First-principles data

Compound; Symmetry; System; Functional; Remark; Photoluminescence peak energy for radiative recombination of a valence-band hole with the defect in charge state -1 [eV]; FWHM at 300 K of the luminescence from hole capture by a centre of charge -1 [eV]
alpha-TeO2; P41212; Nb on Te's site; r2SCAN with HSE06 band edges; further charges may be stable; 1.73; 0.63